* Ga2Ti6C (Fm-3m, No. 225), (100)-oriented surface, top layer Ti2Ga2, then Ti4C and, on the other side, top layer Ti4C, then Ti2Ga2: r²SCAN average surface energy of the two slab faces 1.89 J/m2, average isotropic surface stress (positive = tensile) 2.1 N/m
* Zn8MoTa3 (P3m1, No. 156): r²SCAN zz component of the Mo electric-field-gradient tensor in its principal axis system -1.29 ×10²¹ V/m², (Vxx − Vyy)/Vzz at the Mo site 0.00, Mo quadrupolar coupling constant CQ (absolute value) 0.686 MHz, highest ν_NQR(Mo) 0.206 MHz
* Sr4NiSn8 (Pmm2): r²SCAN bulk resistivity times mean free path along the axis where the product is largest 142 ×10⁻¹⁶ Ω m²
* LaMg16Al12 (I-43m): r²SCAN partial DOS of La 5d states at EF per eV and La atom 0.71, partial DOS of La 4f states at EF per eV and La atom 0.16, partial DOS of Al 3p states at EF per eV and Al atom 0.33
* SrCaNi2As2 (P-3m1): r²SCAN Ca quadrupolar coupling constant CQ (absolute value) 0.943 MHz, highest ν_NQR(Ca) 0.202 MHz, zz component of the Ni electric-field-gradient tensor in its principal axis system 0.78 ×10²¹ V/m², (Vxx − Vyy)/Vzz at the Ni site 0.00, Ni quadrupolar coupling constant CQ (absolute value) 3.05 MHz, highest ν_NQR(Ni) 1.52 MHz
* Sn3S5Se (P3m1), on the lattice of V3S5Se: r²SCAN+D3(BJ) electronic density of states near the Fermi level (within about 0.2 eV) 0.274 states/eV per atom
* GaCeRbS4 (P21/m, No. 11): r²SCAN+rVV10 zz component of the Rb electric-field-gradient tensor in its principal axis system 2.57 ×10²¹ V/m², (Vxx − Vyy)/Vzz at the Rb site 0.57, Rb quadrupolar coupling constant CQ (absolute value) 8.30 MHz, highest ν_NQR(Rb) 4.37 MHz, zz component of the Ga electric-field-gradient tensor in its principal axis system -3.21 ×10²¹ V/m², (Vxx − Vyy)/Vzz at the Ga site 0.64
* ScHf2B6 (P6/mmm): r²SCAN optical reflectivity R at 450 nm 48 %, optical reflectivity R at 550 nm 43 %, optical reflectivity R at 633 nm 42 %, optical reflectivity R at 650 nm 42 %
* IrSb3 (Im-3, No. 204): r²SCAN dimensionless Fröhlich hole–LO-phonon coupling strength 0.066, electron polaron coupling constant α 0.11
* CrSrHO2 (P4/mmm, No. 123): r²SCAN mh (∥ ab) 2.0 m0
* Cr2MnF8 (I-42m, No. 121): r²SCAN+U shifted to the HSE06 gap photon energy at which the direct absorption coefficient reaches 1 μm⁻¹ 4.58 eV, computed onset energy in excess of the band gap Eg 0.11 eV, photon energy at which the direct absorption coefficient reaches 10 μm⁻¹ 4.75 eV, optical absorption coefficient for vertical transitions at a wavelength of 589 nm 0.00 per μm, ideal PCE at 0.5 μm absorber thickness (direct transitions only) 0.0 %
* MnO5P (C2/c, No. 15): r²SCAN+U formation energy relative to the convex hull 165 meV per atom, theoretical density 3.58 g/cm³
* Cu3AgCa2P4 (P-4m2, No. 115): HSEsol electronic density of states near the Fermi level (within about 0.4 eV) 0.242 states/eV per atom
* Mg2PtAu (P4/mmm): r²SCAN atomic volume 16.4 A^3/atom
* β-V2Cu3O8: r²SCAN+U formation enthalpy -1.64 eV atom⁻¹
* C4H3KN2O4 (C2/c, No. 15): r²SCAN+rVV10 mean K Bader volume 20.2 Å³, mean C Bader volume 7.6 Å³, mean O Bader volume 16.2 Å³, mean N Bader volume 9.9 Å³, mean H Bader volume 6.4 Å³
* AlRbP2 (P212121, No. 19), (001)-oriented surface: r²SCAN surface energy σ 0.24 J/m2
* CsFeIrO6 (P312): r²SCAN+U computed bandgap 0.00 eV
* SnCuAu2 (Fm-3m, No. 225), at 4 GPa: GGA-PBEsol atomic volume 16.8 A^3/atom
* C7H7N5S (C2/c, No. 15): r²SCAN+rVV10 shifted to the HSE06 gap refractive index n (λ → ∞) 1.89, electronic part of the relative permittivity (εel) 3.58, n at 589 nm 1.98, optical anisotropy Δn in the long-wavelength limit 0.540, birefringence at 589 nm 0.656, Abbe number Vd 12
* Y3AuC2 (P63/mmc): r²SCAN percentage of solar radiation absorbed by an opaque slab 48 %, light transmittance τv of a 10 nm layer 19 %, width of the photon-energy range with hyperbolic dispersion 0.00 eV, mean ε2 over 800–2500 nm (interband only, no Drude term) 9.5
* CaMgSe2 (R3m): TASK me* 0.73 m0
* Ga6Pt4Y (P-6m2, No. 187): r²SCAN, with independent particles film extinction coefficient at 365 nm 2.36, film RI at 365 nm 2.14
* HfNH (F-43m): r²SCAN DOS effective mass md* of the conduction band 2.5 m0, conduction band effective density of states Nc at 300 K 9.7e+19 cm^-3, energy of the next conduction band above the lowest one 1.59 eV, effective mass (holes) 0.83 m0, hole DOS mass mdh 4.3 m0, valence band effective density of states Nv at 300 K 2.2e+20 cm^-3